Calculated properties

We ran DFT-PBEsol on Y3CuPbS7 [P63] and found that its elastic constant C13 is 48.36 GPa, its elastic constant C33 is 63.21 GPa, its elastic constant C44 is 29.86 GPa, its Poisson's ratio (Hill average) is 0.304, its longitudinal speed of sound in a polycrystal is 4.416 km/s and its transverse speed of sound in a polycrystal is 2.342 km/s. We ran HSE06 + SOC on TlMo3Te3 [P63/m] and found that its undoped conductivity over relaxation time (a, 300 K) is 1.0 ×10¹⁸ per Ω m s, its undoped conductivity over relaxation time (a, 600 K) is 1.1 ×10¹⁸ per Ω m s, its undoped conductivity over relaxation time (a, 900 K) is 1.1 ×10¹⁸ per Ω m s, its undoped conductivity over relaxation time (c, 300 K) is 140 ×10¹⁸ per Ω m s, its undoped conductivity over relaxation time (c, 600 K) is 150 ×10¹⁸ per Ω m s and its undoped conductivity over relaxation time (c, 900 K) is 160 ×10¹⁸ per Ω m s. When Cd(NH3)2F2 [C2/m] is calculated with r2SCAN+rVV10, the field gradient Vzz (F) is -3.31 ×10²¹ V/m² and the field gradient's asymmetry (F) is 0.66. When CrFe [Cmme] is calculated with DFT-r2SCAN, the elastic constant (C44) is 98.6 GPa, the elastic constant (C55) is 104 GPa and the elastic constant (C66) is 115 GPa. When C4H6Cl10Si4 [P-1] (at 8 GPa) is calculated with PET-OMAD-S+D3(BJ) (machine-learned potential) (remark: without LO-TO splitting), the highest zone-center phonon is 3054 cm-1. When Ag2HfWO6 [Fm-3m] is calculated with GW (G0W0@HSE06), the computed band gap is 3.1 eV. We ran TM on Fe3CoPd2Ni6 [P4mm] and found that its magnetic moment is 1.3 μB/atom. When Pt3S4Se2 [P3m1] is calculated with DFT (LDA) (remark: doubtful: it includes the strain energy of another functional's geometry), the formation energy is -0.5 eV/atom.